First-principles data

Compound  Symmetry  Functional  ħω_ph at 50% of cumulative ρ(77 K) [meV]
cubic W6Ni6C  Fd-3m  r2SCAN meta-GGA  16
cubic BaAl2  Fd-3m  r2SCAN meta-GGA  12
tetragonal Ta2Co  I4/mcm  PBEsol + SOC  13
hexagonal Y3IrPt2Sn3  P-62m  r2SCAN meta-GGA  13
orthorhombic Ti3SiC  Cmcm  r2SCAN meta-GGA  24
hexagonal LaPt2B  P6_222  PBEsol + SOC  8.7
hexagonal Y5Ge3  P6_3/mcm  r2SCAN meta-GGA  12
tetragonal YNiGa5  P4/mmm  r2SCAN meta-GGA  11